Simulation summary

When Co3Fe5 (Pmmm, orthorhombic) is calculated with r²SCAN, the volume scaling exponent of the magnetic moment is 0.42 and the hydrostatic bulk modulus is 198 GPa.

When Mn6CN2 (P-31m, trigonal) is calculated with r²SCAN, the volume scaling exponent of the magnetic moment is 1.24 and the hydrostatic bulk modulus is 90.9 GPa.

When CoInCr4Se8 (F-43m) is calculated with r²SCAN, the volume scaling exponent of the magnetic moment is 0.51 and the hydrostatic bulk modulus is 71.9 GPa.

When Ir6RhCo (P4/mmm, tetragonal) is calculated with r²SCAN, the volume scaling exponent of the magnetic moment is 1.29 and the hydrostatic bulk modulus is 336 GPa.

When Ti3Ge (I4/mmm, tetragonal) is calculated with r²SCAN, the volume scaling exponent of the magnetic moment is 7.10 and the hydrostatic bulk modulus is 120 GPa.

We ran r²SCAN on Cu2PtY8 (C2/m, monoclinic) and found that its volume scaling exponent of the magnetic moment is 2.40 and its hydrostatic bulk modulus is 54.6 GPa.

We ran r²SCAN on Fe2Zr2Sc3 (C2/m, monoclinic) and found that its volume scaling exponent of the magnetic moment is 1.91 and its hydrostatic bulk modulus is 72.0 GPa.

We ran r²SCAN on Fe5Mn3 (Pmm2, orthorhombic) and found that its volume scaling exponent of the magnetic moment is 0.88 and its hydrostatic bulk modulus is 111 GPa.

We ran r²SCAN on DyCo6Ge6 (P6/mmm) (remark: 4f moments left out) and found that its volume scaling exponent of the magnetic moment is 8.03 and its hydrostatic bulk modulus is 144 GPa.

When Zn12Gd (I4/mmm, tetragonal) is calculated with r²SCAN, the volume scaling exponent of the magnetic moment is 0.04 and the hydrostatic bulk modulus is 93.5 GPa.

When Cr2In2F7 (Cmmm, orthorhombic) is calculated with r²SCAN+U, the volume scaling exponent of the magnetic moment is 0.04.

We ran r²SCAN on CuIrCo2Sc4 (R-3m, rhombohedral) and found that its volume scaling exponent of the magnetic moment is 1.47 and its hydrostatic bulk modulus is 109 GPa.